{"compound": "Sr6Y2Al4O15", "space_group": "C2", "system": "at 300 K", "method": "r2SCAN", "κL [W/(m·K)]": 1.1, "isotopically pure κph [W/(m·K)]": 1.1, "lattice thermal conductivity of a polycrystal with 100 nm grains [W/(m·K)]": 1.1, "lattice component of thermal diffusivity [mm²/s]": 0.50, "volumetric heat capacity at constant volume [MJ/(m³ K)]": 2.25}
{"compound": "C10H6N2O4", "space_group": "P-1", "system": "V_O, atomic position 2i: 0.29, 0.43, 0.92", "method": "DD-RSH-CAM", "(1+/0) level relative to the valence band maximum [eV]": 0.95, "(1+/0) level's depth below the conduction band minimum [eV]": 3.12}
{"compound": "Zr3GaN", "space_group": "Cmcm", "system": "+1% uniaxial strain along [001]", "method": "PBEsol", "electronic density of states near the Fermi level (within about 0.2 eV) [states/eV per atom]": 0.603, "elastic strain energy [meV per atom]": 1.181, "uniaxial stress σ (positive in tension) [GPa]": 2.273}
{"compound": "Cu2MgSe2", "space_group": "Pnnm", "method": "r2SCAN", "electron effective mass me* along the a direction [m₀]": 0.078, "electron effective mass along c [m₀]": 0.089, "conduction-band effective mass along b [m₀]": 0.091}
{"compound": "Li2BeBr4", "space_group": "I-42m", "method": "r2SCAN+rVV10", "average Bader volume of Li [Å3]": 3.9, "average Bader volume of Be [Å3]": 2.1, "average Bader volume of Br [Å3]": 41.8}
{"compound": "TiSi2", "space_group": "Pnma", "method": "r2SCAN", "unscreened plasma energy of the conduction electrons [eV]": 2.17, "unscreened plasma energy (minimum over polarisation directions) [eV]": 2.08, "lowest bulk plasmon energy [eV]": 18.99, "αs (opaque sample) [%]": 44, "luminous transmittance of a 10 nm thick film [%]": 18, "spectral width of the hyperbolic regime [eV]": 0.00, "observed": "TiSi2 (Fddd): plasma energy 4.2 eV (optical)"}
{"compound": "In2HfBr6", "space_group": "R-3", "method": "r2SCAN+rVV10", "cell volume per atom [A^3/atom]": 31.5}
{"compound": "monoclinic Y2GeO5(20-1)/hexagonal MoSe2(0001) heterostructure", "method": "r2SCAN+rVV10 with HSE06 band edges", "valence-band offset (Y2GeO5 minus MoSe2) [eV]": -1.88, "conduction-band offset (Y2GeO5 minus MoSe2) [eV]": 2.58}